{"compound": "TaCo2B", "space_group": "P21/c", "method": "DFT-r2SCAN", "logarithmic derivative of the magnetic moment with respect to volume": 3.21, "hydrostatic bulk modulus [GPa]": 264}
{"compound": "amorphous Al61Si21La18 oxynitride with 40% N", "method": "r²SCAN+rVV10", "remark": "a learned potential made the glass; this method failed its lab check; its conductivities tend to be low", "AF thermal conductivity at 600 K [W/(m·K)]": 1.22}
{"compound": "Ca3Ce2UAs6", "space_group": "C2/m", "method": "r²SCAN+rVV10", "Ca 3d PDOS at EF (states/eV/Ca atom)": 0.013, "Ce 5d PDOS at EF (states/eV/Ce atom)": 0.015, "Ce 4f PDOS at EF (states/eV/Ce atom)": 5.22, "U 6d PDOS at EF (states/eV/U atom)": 0.012, "U 5f PDOS at EF (states/eV/U atom)": 0.055, "As 4s PDOS at EF (states/eV/As atom)": 0.00}
{"compound": "Ca2Zn17", "space_group": "R-3m", "method": "DFT-r2SCAN", "EFG tensor eigenvalue Vzz for Ca [×10²¹ V/m²]": 0.05, "Ca-site field-gradient asymmetry parameter": 0.00, "Ca quadrupolar coupling constant CQ (absolute value) [MHz]": 0.049, "highest NQR transition frequency for Ca [MHz]": 0.011}